{"formula": "orthorhombic FeIrPtV", "sg": "Pmmm, no. 47", "xc": "r²SCAN", "closest Fe–Pt contact distance [Å]": 2.66, "closest V–Ir contact distance [Å]": 2.66}
{"formula": "orthorhombic Br2O2ScV", "sg": "Pmm2, no. 25", "xc": "r²SCAN+U+rVV10", "closest V–O contact distance [Å]": 2.01, "closest Sc–O contact distance [Å]": 2.03, "closest V–Br contact distance [Å]": 2.53, "closest Sc–Br contact distance [Å]": 2.65}
{"formula": "tetragonal FNa2NbO3", "sg": "P4/nmm, no. 129", "xc": "r²SCAN", "closest Nb–O contact distance [Å]": 1.82, "closest Nb–F contact distance [Å]": 2.18, "closest Na–F contact distance [Å]": 2.19, "closest Na–O contact distance [Å]": 2.26}
{"formula": "MgAu5Al", "sg": "P4/mmm", "xc": "r²SCAN", "closest Au–Al contact distance [Å]": 2.59, "shortest Au–Au distance [Å]": 2.92, "closest Mg–Au contact distance [Å]": 2.92}
{"formula": "tetragonal GeRh4SnZn2", "sg": "P4/mmm, no. 123", "xc": "r²SCAN", "closest Rh–Ge contact distance [Å]": 2.59, "closest Rh–Zn contact distance [Å]": 2.59, "closest Rh–Sn contact distance [Å]": 2.71}
{"formula": "cubic CoHfInIr", "sg": "F-43m, no. 216", "xc": "r²SCAN", "closest Co–In contact distance [Å]": 2.77, "closest Hf–Co contact distance [Å]": 2.77, "closest Hf–Ir contact distance [Å]": 2.77}
{"formula": "triclinic AcH2O6Pu", "sg": "P-1, no. 2", "xc": "r²SCAN+U", "closest O–H contact distance [Å]": 0.98, "closest Pu–O contact distance [Å]": 1.83, "closest Ac–O contact distance [Å]": 2.62}
{"formula": "tetragonal Al5Ni2Ta", "sg": "I4/mmm, no. 139", "xc": "r²SCAN", "closest Ni–Al contact distance [Å]": 2.40, "closest Ta–Al contact distance [Å]": 2.79}
{"formula": "trigonal Fe2Ga2S5", "sg": "P-3m1, no. 164", "xc": "r²SCAN+rVV10", "closest Ga–S contact distance [Å]": 2.20, "closest Fe–S contact distance [Å]": 2.43}
{"formula": "orthorhombic Ba2Np2O7", "sg": "Imma, no. 74", "xc": "r²SCAN+U", "closest Np–O contact distance [Å]": 2.02, "closest Ba–O contact distance [Å]": 2.57}
{"formula": "monoclinic La2Se4Sn", "sg": "C2/m, no. 12", "xc": "r²SCAN+rVV10", "closest La–Se contact distance [Å]": 2.93, "closest Sn–Se contact distance [Å]": 2.96}
{"formula": "trigonal Al2CaGa2Sc", "sg": "P-3m1, no. 164", "xc": "r²SCAN", "closest Ga–Al contact distance [Å]": 2.52, "closest Sc–Al contact distance [Å]": 2.97, "closest Ca–Ga contact distance [Å]": 3.21}
{"formula": "monoclinic Ga3Sc6Zn", "sg": "P21/m, no. 11", "xc": "r²SCAN", "closest Sc–Ga contact distance [Å]": 2.73, "closest Sc–Zn contact distance [Å]": 2.73, "shortest Sc–Sc distance [Å]": 2.96}
{"formula": "tetragonal Al2MnNi", "sg": "P4/mmm, no. 123", "xc": "r²SCAN", "closest Ni–Al contact distance [Å]": 2.48, "closest Mn–Al contact distance [Å]": 2.64}
{"formula": "orthorhombic CoF4Ni", "sg": "Cmmm, no. 65", "xc": "r²SCAN+U", "closest Ni–F contact distance [Å]": 1.99, "closest Co–F contact distance [Å]": 2.03}
{"formula": "monoclinic C6H16GaNO", "sg": "P21, no. 4", "xc": "r²SCAN+rVV10", "closest N–H contact distance [Å]": 1.04, "closest H–C contact distance [Å]": 1.09, "closest C–O contact distance [Å]": 1.41, "closest Ga–O contact distance [Å]": 1.88}